epsilon-dititanium nitride; LDA; DOS within ~0.4 eV of EF: 0.533 states/eV per atom
theta-TaN (P-6m2), Nb substituting for Ta, 5.56% Nb; r2SCAN; DOS within ~0.4 eV of EF: 0.040 states/eV per atom